Calculated properties

(010) GeSi5 surface (space group P2_1/m), 7.7 Å film with H-terminated surfaces by r2SCAN+rVV10 → surface formation energy with respect to the bulk and H2 molecules 0.273 J/m2